First-principles data

formula, space group, case, functional, result
Pd4CaAs2, P4_2/mnm, -, r2SCAN meta-GGA, average net Bader charge per Ca atom 1.45 e; average net Bader charge per Pd atom -0.23 e; average net Bader charge per As atom -0.27 e
RbAg2In9, I41/amd, -, r2SCAN meta-GGA, superconducting gap variation over the Fermi surface (r2SCAN) 13 %; clean-limit coherence length (r2SCAN) 81 nm; clean-limit London penetration depth (r2SCAN) 66 nm; r2SCAN-calculated λ × mean-squared phonon energy 57 meV²; α²F-weighted log-average phonon energy from r2SCAN 3.9 meV; clean-limit depairing current density 28.4 MA/cm²
C13H14Cl2N4OZn, P2/c, -, HSE06 hybrid DFT, theoretical bandgap energy 4.61 eV
Fe3K4F12, C2/m, -, r²SCAN+U shifted to the HSE06 gap, theoretical E_onset − E_g 2.25 eV; energy at which direct absorption first reaches 10 per micrometre 5.42 eV; optical absorption coefficient for vertical transitions at a wavelength of 589 nm 0.00 per μm; ideal solar cell efficiency for a 0.5 μm thick absorber with direct absorption only 0.0 %
Pd6YGe4, P-6m2, -, r2SCAN meta-GGA, DOS at E_F 0.38 per eV per atom
CsTi3O19P5, Cm, -, r2SCAN meta-GGA, bulk modulus B_0 96 GPa
AlInScMg, Pmmm, -, DFT (PBEsol), formation energy -0.37 eV per atom
FeMnWTi, F-43m, -, r2SCAN meta-GGA, DOS at E_F with SOC 0.60 per eV per atom; atomisation energy per atom including spin-orbit effects 5.02 eV per atom
CoLaN3, Cmmm, -, HSE06 hybrid DFT, theoretical bandgap energy 0.00 eV
InMn2CuS4, I-42m, on the lattice of CuMn2InSe4, B3LYP, magnetization M 0.00 μB per atom
GaPtNb, P-6m2, -, r2SCAN meta-GGA, DOS at E_F with SOC 0.51 per eV per atom
Cr2RhWO8, Cmmm, -, r²SCAN+U shifted to the HSE06 gap, long-wavelength limit of the optical refractive index n_∞ 3.12; ε_∞ 9.76; optical birefringence (λ → ∞) 1.453; birefringence at a wavelength of 589 nm 3.763; energy at which direct absorption first reaches 1 per micrometre 1.22 eV
cubic Sc2O3, Ia-3, O vacancy, r²SCAN with HSE06 band edges, charge-state transition level (+2/+1) referenced to the VBM 3.25 eV; charge-state transition level (+2/+1) under the CBM 2.44 eV; charge-state transition level (+1/0) referenced to the VBM 4.10 eV; charge-state transition level (+1/0) under the CBM 1.60 eV; charge-state transition level (0/-1) referenced to the VBM 5.21 eV; charge-state transition level (0/-1) under the CBM 0.49 eV
C2H3P, Cmc2_1, -, HSE06+BSE, exciton binding energy (lowest direct state) 2.525 eV; optical gap (lowest bright exciton) 3.938 eV
ordered Rb0.5K0.5HI2, I422, +3% uniaxial strain along [100], HSE06 hybrid DFT, theoretical bandgap energy 4.65 eV
Os4Ho3Si13, Pm-3n, -, r2SCAN meta-GGA, N_5d(E_F) of Ho in states/(eV·Ho atom) 0.29; N_5d(E_F) of Os in states/(eV·Os atom) 0.31; N_3p(E_F) of Si in states/(eV·Si atom) 0.21